Simulation summary

Heusler MnNi2Sn (Fm-3m)
functional: TPSS
total spin moment per formula unit: 4.15 μB

clinopyroxene CaZnGe2O6
functional: r2SCAN
total magnetic moment: 0.00 μB/formula unit

HfCrSb2 (P-3m1)
functional: rSCAN
total magnetic moment: 0.00 μB per formula unit

K2CaSnCl6 (P2_1/c)
functional: r2SCAN+rVV10
magnetic moment per formula unit: 0.00 μB

La3PdAl3Ge2 (P-62m)
functional: r2SCAN
net magnetic moment: 0.00 μB/formula unit

GdMo5O8 (P2_1/c)
functional: r2SCAN+U
total magnetic moment per formula unit: 0.00 μB

copper titanate (P1)
functional: r2SCAN+U
total magnetic moment: 0.00 μB per formula unit

O′3-type Na3Co2SbO6
functional: r2SCAN+U+rVV10
remark: the magnetic order is undecided
total magnetic moment per formula unit: 6.0 μB

Li2CoSe2 (P-4m2)
functional: r2SCAN+rVV10
remark: not the ground state
total spin moment: 3.00 μB/formula unit

MnNi2O6 (P-31m)
functional: HSE06
magnetic moment per formula unit: 3.00 μB

BaGdAgSe2S (Cmcm)
functional: r2SCAN+rVV10
total spin moment: 0.00 μB/formula unit

Cu2ScO4 (C2/c)
functional: r2SCAN
magnetic moment: 0.00 μB per formula unit